Simulation summary

RhSnS (P21/c) was studied in r²SCAN, where its rms displacement of Rh along the a axis at 298 K equals 0.060 Å, its square root of the b-axis mean-square displacement of Rh at 298 K equals 0.060 Å, its Rh c-axis RMS displacement at 298 K equals 0.061 Å, its rms displacement of Sn along the a axis at 298 K equals 0.071 Å, its square root of the b-axis mean-square displacement of Sn at 298 K equals 0.068 Å and its Sn c-axis RMS displacement at 298 K equals 0.071 Å. Within r²SCAN, rhombohedral W2V2Nb (No. 166) is found to have a compression modulus of 230 GPa. a Na/AlGaAs2(001) stack was studied in r²SCAN, where its energy per unit interface area equals -0.59 J m⁻². Within MACE-MPA-0 (machine-learned potential), monoclinic ZnSb2 (No. 14) is found to have an enthalpy of formation of -0.1 eV per atom. Within r²SCAN, orthorhombic Zn2NiCuSr (No. 63) (using the SrNiAuZn2 cell parameters) is found to have a nearest-neighbor distance averaged over all atoms of 2.645 Å and a ⟨dNN⟩ (Cu site, 5-fold coordination) of 2.589 Å. Within r²SCAN, NaMg3AlMo5O20 (P-1) is found to have an aluminum 3p occupation number per atom of 0.6, an occupied Al 3p band center relative to the valence band maximum of -4.30 eV, a molybdenum 4d occupation number per atom of 3.4, an occupied Mo 4d band center relative to the valence band maximum of -3.76 eV, an oxygen 2p occupation number per atom of 4.9 and an occupied O 2p band center relative to the valence band maximum of -2.11 eV. Pd2AgTe (Fm-3m) was studied in r²SCAN, where its computed energy band gap equals 0.0 eV. Within r²SCAN, tetragonal Pd9TiTe2 (No. 123) is found to have an Im ε_inter at ħω = 3 eV of 17 and an Im ε_inter at ħω = 5 eV of 7.2. Within r²SCAN, hexagonal Sn2Pt4LaCa (No. 187) is found to have a density of states at the Fermi level with spin-orbit coupling of 0.54 per eV per atom. Within PET-OMAD-S (machine-learned potential), Mg3Cu2Sn (P4/mmm) is found to have a lowest optical-branch frequency at the BZ center (negative for an imaginary mode) of 50.48 1/cm. triclinic MoBi14O24 (No. 1) was studied in r2SCAN shifted to the HSE06 gap, where its threshold energy for direct absorption of 1 per micrometer equals 3.96 eV, its computed E_onset − Eg equals 0.16 eV, its threshold energy for direct absorption of 10 per micrometer equals 4.18 eV, its linear absorption coefficient (direct transitions, 589 nm) equals 0.00 per μm and its η_max of an ideal 0.5 μm thick solar cell (direct transitions only) equals 0.1 %. Within r2SCAN + spin-orbit coupling, tetragonal PdHgCs2Cl6 (No. 139) (remark: The undoped crystal's own electrons and holes change the coefficient by 10 μV/K or more up to 10¹⁸ per cm³ at 900 K, and the second set's often at heavier doping and lower temperature too. Those values hang on the gap, and on giving electrons and holes the same relaxation time. r2SCAN usually makes a gap too narrow. HSE06 gives these bands a gap of 2.15 eV) is found to have an undoped conductivity σ divided by scattering time τ at 600 K of 0.00028 ×10¹⁸ per Ω m s and an undoped conductivity σ divided by scattering time τ at 900 K of 0.017 ×10¹⁸ per Ω m s.